First-principles data

Formula & Space group & Method & Binding energy E$_b$ of the lowest-energy direct exciton [eV] & BSE refractive index at 589 nm \\
\hline
Al2SeSCl2 & P-1 & HSE06+BSE & 0.813 & 2.066 \\
Mg$_4$GaNbO$_8$ & F$\bar{4}$3m & HSE06+BSE & 0.940 & 1.949 \\